Ba$_{2}$NRuZn (P4/mmm) was studied in PBEsol+DMFT, where its coefficient of the T-linear term in the electronic heat capacity equals 6.290 mJ/(mol K²).

HfRuCoSi (F-43m) was studied in PBEsol+DMFT, where its coefficient of the T-linear term in the electronic heat capacity equals 19.172 mJ/(mol K²).

Au$_{2}$NbW (Pmmm) (on the lattice of NbWIr2) was studied in PBEsol+DMFT, where its coefficient of the T-linear term in the electronic heat capacity equals 9.788 mJ/(mol K²).

Within PBEsol+DMFT, Ag$_{3}$Ti (Pmmn) is found to have a coefficient of the T-linear term in the electronic heat capacity of 11.804 mJ/(mol K²).

Ta$_{4}$Ti$_{3}$ (P6/mmm) was studied in PBEsol+DMFT, where its coefficient of the T-linear term in the electronic heat capacity equals 31.941 mJ/(mol K²).

CrIr$_{3}$ (Pm$\bar{3}$m) (+0.75% uniaxial strain along [111]) was studied in PBEsol+DMFT, where its coefficient of the T-linear term in the electronic heat capacity equals 18.084 mJ/(mol K²).

Within PBEsol+DMFT, Ag$_{3}$Co$_{2}$Cu$_{2}$ (C2/m) is found to have a coefficient of the T-linear term in the electronic heat capacity of 133.70 mJ/(mol K²).

Within PBEsol+DMFT, Mo2B3 (Cmcm) is found to have a coefficient of the T-linear term in the electronic heat capacity of 5.405 mJ/(mol K²).

rhombohedral nickel carbide (Ni3C) was studied in PBEsol+DMFT, where its coefficient of the T-linear term in the electronic heat capacity equals 8.304 mJ/(mol K²).

Co$_{2}$GeHfSi (I4mm) (1 + 1 superlattice) was studied in PBEsol+DMFT, where its coefficient of the T-linear term in the electronic heat capacity equals 8.475 mJ/(mol K²).

Mo4NiGaS8 (F-43m) (on the lattice of Cr4NiGaS8) was studied in PBEsol+DMFT, where its coefficient of the T-linear term in the electronic heat capacity equals 35.70 mJ/(mol K²).

Within PBEsol+DMFT, Au$_{2}$Co$_{2}$GaSb (P$\bar{6}$m2) is found to have a coefficient of the T-linear term in the electronic heat capacity of 20.370 mJ/(mol K²).

FeRu$_{2}$Sc$_{3}$ (Cmmm) was studied in PBEsol+DMFT, where its coefficient of the T-linear term in the electronic heat capacity equals 48.462 mJ/(mol K²).

Cu$_{2}$PtRhTe$_{8}$ (C2/m) was studied in PBEsol+DMFT, where its coefficient of the T-linear term in the electronic heat capacity equals 12.95 mJ/(mol K²).

Within PBEsol+DMFT, Hf2PdAu (Fm-3m) is found to have a coefficient of the T-linear term in the electronic heat capacity of 9.632 mJ/(mol K²).

Within PBEsol+DMFT, AsFeTi (P$\bar{6}$2m) is found to have a coefficient of the T-linear term in the electronic heat capacity of 12.942 mJ/(mol K²).

Within PBEsol+DMFT, Ag$_{3}$Ti$_{2}$ (I4/mmm) is found to have a coefficient of the T-linear term in the electronic heat capacity of 27.930 mJ/(mol K²).

Within PBEsol+DMFT, BaRh3Sn2 (P6/mmm) is found to have a coefficient of the T-linear term in the electronic heat capacity of 7.050 mJ/(mol K²).

Within PBEsol+DMFT, the (110) surface of TmPd2Sn (Fm-3m) (4.7 Å film) is found to have a coefficient of the T-linear term in the electronic heat capacity of 3.820 mJ/(mol K²).

Within PBEsol+DMFT, CdCo$_{6}$Cu$_{2}$Si$_{3}$ (Cmmm) is found to have a coefficient of the T-linear term in the electronic heat capacity of 25.94 mJ/(mol K²).

Within PBEsol+DMFT, FeTa$_{2}$V (Pm$\bar{3}$m) is found to have a coefficient of the T-linear term in the electronic heat capacity of 6.568 mJ/(mol K²).

AsMgNi (F$\bar{4}$3m) (on the lattice of NiZnAs) was studied in PBEsol+DMFT, where its coefficient of the T-linear term in the electronic heat capacity equals 4.068 mJ/(mol K²).

HfIrNiSi$_{3}$ (R3m) was studied in PBEsol+DMFT, where its coefficient of the T-linear term in the electronic heat capacity equals 4.056 mJ/(mol K²).

Within PBEsol+DMFT, GeNi$_{2}$PY (I4mm) is found to have a coefficient of the T-linear term in the electronic heat capacity of 5.570 mJ/(mol K²).